Computed values

ZrNi4Au (F-43m) was studied in r2SCAN meta-GGA, where its μ$_{0M}$ equals 0.093 T and its spin polarization of the density of states at the Fermi level equals -23 %.

Within r2SCAN+rVV10, C₆H₅AgN₂S (P2₁2₁2₁, orthorhombic) is found to have a silver 4d occupation number per atom of 9.8, a DOS-weighted average of E − E$_{VBM}$ over occupied Ag 4d states of -2.53 eV, a carbon 2p occupation number per atom of 2.7, a DOS-weighted average of E − E$_{VBM}$ over occupied C 2p states of -5.73 eV, a nitrogen 2p occupation number per atom of 3.7 and a DOS-weighted average of E − E$_{VBM}$ over occupied N 2p states of -4.69 eV.

Within r2SCAN meta-GGA, Rh$_6$Zn$_5$Ga (Cmmm, orthorhombic) is found to have a Fermi-level DOS projected onto Rh 4d orbitals (per eV per Rh atom) of 0.58, a Fermi-level DOS projected onto Zn 3d orbitals (per eV per Zn atom) of 0.020, a Fermi-level DOS projected onto Ga 4s orbitals (per eV per Ga atom) of 0.040 and a Fermi-level DOS projected onto Ga 4p orbitals (per eV per Ga atom) of 0.19.

Within r2SCAN meta-GGA, a random alloy of SrAg0.5Cu0.5As (P63/mmc) is found to have a mixing energy per atom (ΔE$_{mix}$) of 6.1 meV atom⁻¹, a symmetric Margules parameter W of 0.073 eV per shared site, a mass density of 5.81 g/cm³ and an excess volume relative to Vegard's law of 0.3 %.

RuN3O3Br (P63mc) was studied in PET-MAD-S 1.6+D3(BJ) (machine-learned potential), where its bulk elastic modulus equals 11 GPa.

TiZnBi (I4/mmm, tetragonal) was studied in DFT (PBEsol), where its lowest optical-branch frequency at the BZ center (negative for an imaginary mode) equals 66.44 cm-1.

Within r2SCAN shifted to the HSE06 gap, Sr$_2$CaMoO$_6$ (Pmmn, orthorhombic) is found to have a refractive index n$_a$ at 589 nm of 2.17, an index of refraction for b-polarized light (589 nm) of 2.16 and a n (E ∥ c, λ = 589 nm) of 2.14.

Rb2WBr2Cl4 (I4/mmm) was studied in HSE06 hybrid DFT, where its computed band-gap energy equals 1.37 eV.

Na$_6$CdF$_{12}$ (R$\bar{3}$, rhombohedral) was studied in r2SCAN meta-GGA, where its Fermi-level DOS projected onto Cd 4d orbitals (per eV per Cd atom) equals 0.77 and its Fermi-level DOS projected onto F 2p orbitals (per eV per F atom) equals 0.30.

Bi$_2$ZnS$_4$ (C2/m, monoclinic) was studied in r2SCAN shifted to the HSE06 gap + spin-orbit coupling, where its refractive index at 589 nm at 15° to the c axis equals 3.81, its refractive index for 589 nm light polarised at an angle of 10° to the a-axis equals 4.13 and its index of refraction for b-polarized light (589 nm) equals 4.57.

Within HSE06 hybrid DFT, the BaZn$_3$(BO$_3$)$_2$F$_2$(01$\bar{1}$2) surface (P$\bar{3}$, trigonal) (outermost layer ZnO$_2$F, subsurface O, from the bulk band edges) is found to have an E$_{vac}$ − E$_{CBM}$ of 2.23 eV.

Within r2SCAN meta-GGA, VNi$_3$Al$_2$ (P4/mmm, tetragonal) is found to have an average QTAIM atomic volume of V of 10.4 Å^3, an average QTAIM atomic volume of Ni of 16.6 Å^3 and an average QTAIM atomic volume of Al of 5.7 Å^3.

Within r2SCAN+rVV10, C$_{12}$H$_{14}$N$_2$O$_6$P$_2$Zn (P$\bar{1}$, triclinic) is found to have an effective mass of electrons at an angle of 3° to [10$\bar{1}$] of 4.0 m₀ and an effective electron mass at 28° to the a direction of 43 m₀.

RuPd$_2$Pt$_8$ (C2/m, monoclinic) was studied in r2SCAN meta-GGA, where its Fermi-level DOS projected onto Ru 4d orbitals (per eV per Ru atom) equals 1.52, its Fermi-level DOS projected onto Pd 4d orbitals (per eV per Pd atom) equals 1.01 and its Fermi-level DOS projected onto Pt 5d orbitals (per eV per Pt atom) equals 1.17.

Within r2SCAN + spin-orbit coupling, Rb$_2$TeSe$_2$ (Cmc2$_1$, orthorhombic) (remark: The undoped crystal's own electrons and holes change the coefficient by 10 μV/K or more up to 10¹⁹ per cm³ at 900 K, and the second set's often at heavier doping and lower temperature too. Those values hang on the gap, and on giving electrons and holes the same relaxation time. r2SCAN usually makes a gap too narrow. HSE06 gives these bands a gap of 1.41 eV) is found to have an undoped Seebeck coefficient at 600 K of -505 uV/K and an undoped Seebeck coefficient at 900 K of -393 uV/K.

Within r2SCAN+rVV10, C4H16Cl4CuN6 (C2/c) is found to have an E_above_hull of 116 meV atom⁻¹, an atomization energy per atom of 3.86 eV/atom and a mass density of 1.81 g/cm³.

A beryllium antisite on the silicon site (BeSi) in BeSiP$_2$ (I$\bar{4}$2d, tetragonal) was studied in r2SCAN with HSE06 band edges (remark: further charges may be stable), where its acceptor ionization energy (0/-) equals 0.29 eV, its trap depth E$_c$ − E$_t$ (0/-) equals 1.58 eV, its trap level E$_t$ − E$_v$ (-/2-) equals 0.66 eV and its trap depth E$_c$ − E$_t$ (-/2-) equals 1.21 eV.

Within r2SCAN+rVV10, amorphous Ge41As25Se34 (remark: a learned potential made the glass) is found to have a ρ of 4.856 g/cm³, a Young's modulus E of 36.081 GPa, a mean coordination number ⟨r⟩ of 3.077, a mean bond length ⟨d⟩ of 2.469 angstrom and an E$_{form}$ of -0.041 eV/atom.

Within r2SCAN+rVV10 shifted to the HSE06 gap, FrLa$_2$CuS$_4$ (Cmcm, orthorhombic) is found to have a refractive index n$_a$ at 589 nm of 2.52, an index of refraction for b-polarized light (589 nm) of 2.43 and a n (E ∥ c, λ = 589 nm) of 2.60.

NaYbMo2O8 (I-4) was studied in r2SCAN shifted to the HSE06 gap, where its absorption threshold for vertical transitions at α = 1 μm⁻¹ equals 4.26 eV, its computed absorption onset relative to the band gap equals 0.08 eV, its absorption threshold for vertical transitions at α = 10 μm⁻¹ equals 4.45 eV, its direct absorption coefficient at 589 nm equals 0.00 per μm and its limiting efficiency of a 0.5-micrometre-thick solar cell based on the direct absorption spectrum equals 0.0 %.

Within r2SCAN meta-GGA, the Y$_4$PtGa$_3$(011) surface (Imm2, orthorhombic) (outermost layer Y, subsurface Pt) is found to have a WF of 3.23 eV.

Within r2SCAN+rVV10, wurtzite-kesterite Ag$_2$ZnSnS$_4$ is found to have an average volume per atom of 22.7 Å3/atom.

RbN$_2$ (Immm, orthorhombic) was studied in r2SCAN meta-GGA, where its largest atomic magnetic moment equals 0.14 Bohr magnetons, its μ$_{0M}$ equals 0.00 T and its E(lowest non-FM order) − E(FM) equals -17.4 meV per magnetic atom.

Experimentally, SbAs (allemontite, R-3m) has a density of 6 g/cm³. SbAs (P213) was studied in r2SCAN meta-GGA, where its mass density equals 5.56 g/cm³ and its atomization energy per atom equals 2.68 eV/atom.

ScGe3 (Cmcm) was studied in r2SCAN meta-GGA, where its scandium phonon band centre equals 204 cm-1 and its germanium phonon band centre equals 148 cm-1.

Within HSE12, Hg5SSeTe3 (R3m) (+1% uniaxial strain along [0001]) is found to have a computed band-gap energy of 0.00 eV.

Within HSE06 hybrid DFT, Cu as an interstitial at the interface of Si0.5Ge0.5 on Ge(001) (1.55×10¹⁴ per cm²) (remark: another sort of site lies lower; the alloy is an ordered stand-in) is found to have an E(impurity at interface) − E(impurity in bulk Ge) of -0.27 eV, an E(solute at interface) − E(solute in bulk Si$_{0.5}$Ge$_{0.5}$) of 0.02 eV and a partition energy ΔE$_{part}$ (Si$_{0.5}$Ge$_{0.5}$ − Ge) of -0.29 eV.

BaB2S4 (R-3c) was studied in r2SCAN+rVV10 and r2SCAN, where its conduction-band Fröhlich electron–phonon coupling constant equals 4.06, its polaron binding energy E$_{pol}$ (electron) equals 97 meV, its electron polaron effective mass equals 5.0 m₀ and its averaged LO-phonon energy E$_{LO}$ equals 22 meV.

Within r2SCAN meta-GGA, Ru$_3$Rh$_3$Pt (P6$_3$/m, hexagonal) is found to have an unscreened Drude plasma frequency ħω_p of 4.43 eV, a minimum principal-axis bare plasma energy ħω_p,min of 3.38 eV, a ħω of the lowest plasmon of 9.46 eV, a LSPR quality factor −ε′/ε″ (λ = 633 nm) of 0.35, an opaque-surface solar absorptance α$_{sol}$ of 23 % and a visible light transmittance of a 10 nm film of 7 %.

Within r2SCAN+rVV10, Sr19In8N7 (Fm-3m) is found to have a principal component of the electric field gradient at the indium site of 3.63 ×10²¹ V/m², an EFG asymmetry (In) of 0.00, a magnitude of the In quadrupole coupling constant of 67.8 MHz and a highest pure quadrupole resonance frequency of indium of 11.3 MHz.

Within RPA+ on r2SCAN's orbitals, Sb migration by the vacancy mechanism in C (diamond-cubic, on C's site, paired with a vacancy of C, charge -1) (remark: r2SCAN's barrier changed by -0.91 eV from the smaller supercell to the larger, so it may not be converged in the cell's size; r2SCAN's own value at that k-point differs by 0.68 eV from that with the cell's usual sampling, so the defect's levels disperse or its state differs; this method missed its lab check) is found to have a three-dimensional diffusion barrier of 10.22 eV.

Zn$_7$Ga$_5$ (C2/m, monoclinic) was studied in r2SCAN meta-GGA, where its Fermi-level density of states equals 0.27 per eV per atom.